Computed values

La5MgTe8 [I-4] was studied in r2SCAN+rVV10, where its N(E_F) including spin-orbit coupling equals 0.49 per eV per atom.
U2W2C3 [C2/m] was studied in r2SCAN, where its N(E_F) including spin-orbit coupling equals 0.97 per eV per atom.
Within r2SCAN+rVV10, Ru1 Sb4 [C2/c, no. 15] is found to have a N(E_F) including spin-orbit coupling of 0.04 per eV per atom.
Ir1 Te4 V1 [Pmn2_1, no. 31] was studied in r2SCAN+rVV10, where its N(E_F) including spin-orbit coupling equals 0.34 per eV per atom.